DFT results

compound, symmetry, theory, result
nevskite (BiSe), -, rVV10, volume of the conventional unit cell (12 atoms) 372.7 Å³; volume per atom 31.06 Å³
Nb6InBi, "Pm-3, no. 200", PET-OMAD-S (machine-learned potential), volume of the conventional unit cell 147.9 Å³; number of formula units Z 1; volume per atom 18.49 Å³
Cu2FeAlO5, "P-1, no. 2", r2SCAN+U, volume of the conventional unit cell 183.8 Å³; number of formula units Z 2
NaTlThCl6, "P-31c, no. 163", r2SCAN+rVV10, volume of the conventional unit cell (18 atoms) 577.1 Å³; volume per atom 32.06 Å³